Q: What does DFT-r2SCAN give for CaGeSiO$_{5}$(110) (space group #15) (terminated by O over Ca)?
A: The filled surface states above valence top is 1.02 eV, the empty surface states below conduction bottom is 0.19 eV and the tensile surface stress averaged over directions is 2.7 N/m.

Task: estimate the DFT-PBEsol result for Sr$_{2}$Cu$_{6}$As$_{5}$(101) (space group #139) (12.4-Å-thick slab) (remark: doubtful: the cells may differ in a second way, such as a distortion that only some of them made, so their differences needn't come from the stated change).
Answer: density of states within about 0.2 eV of the Fermi level 0.335 states/eV per atom